Compound & Symmetry & Theory & Remark & Degree of spin polarisation of a current flowing in the best direction [%] & Maximal altermagnetic spin-splitting energy [eV] & Average altermagnetic (AM) splitting of opposite-spin bands [eV] \\
\hline
Co$_{2}$Mn$_{2}$SrGe$_{3}$ & P4mm, No. 99 & r²SCAN & not an altermagnet & 0.00 & 0.00 & 0.000 \\